First-principles data

With r2SCAN meta-GGA, we obtain for HfZr3S6 in C2/m a computed band gap of 0.00 eV.
Calculations on In2B2AsSb3 in P-4m2 with r2SCAN+SOC (remark: doubtful: so small a gap may close between the k-points) yield a computed band gap of 0.02 eV.
Calculations on K3La3TiS8 in No. 166 with HSE06 hybrid DFT yield a computed band gap of 2.48 eV.
With DD-r2SCANH, we obtain for SrHfO3 in No. 12 a computed band gap of 6.57 eV. Experiment gives SrHfO3 (cubic perovskite, Pm-3m) a band gap of 6.1 eV.
With HSE06 hybrid DFT, we obtain for Ba2CeSbO6 in No. 12 a computed band gap of 3.23 eV.
Calculations on C14H14BrNO2 in No. 9 with HSE06 hybrid DFT yield a computed band gap of 5.50 eV.
Calculations on the La2Pd6Zn(0001) surface in No. 164 (film thickness 11.7 Å) with r2SCAN+SOC yield a computed band gap of 0.00 eV.
Calculations on C6H6Se4 in No. 4 (P = 1.5 GPa) with HSE06+D3 yield a computed band gap of 1.53 eV.
Calculations on Ba3Ag9Al2 in Immm with r2SCAN meta-GGA yield a computed band gap of 0.00 eV.
Calculations on ordered ZnS0.5Te0.5 in No. 122 with evGW0@r2SCAN yield a computed band gap of 2.89 eV. As measured, ZnS0.5Te0.5 (alloy) has a band gap of 2.36 eV.
With GGA-PBEsol, we obtain for Cu2CoSnS4 in No. 42 a computed band gap of 0.00 eV.
Calculations on SrSiF in No. 166 with HSE06 hybrid DFT yield a computed band gap of 1.51 eV.